Simulation summary

orthorhombic gallium chromium sulfide (GaCrS₃) in Pnma, no. 62 by r²SCAN => modulus of the chromium nuclear quadrupole coupling e²Qq/h 3.69 MHz, highest ν_NQR(Cr) 1.94 MHz
tetragonal GeS₂ in P4₂/nmc, no. 137, at 600 K by r²SCAN+rVV10 => median phonon group velocity (heat-carrying modes, minimum-κ direction) 1.5 km/s, median lifetime of heat-carrying phonons along the direction of lowest thermal conductivity 16 ps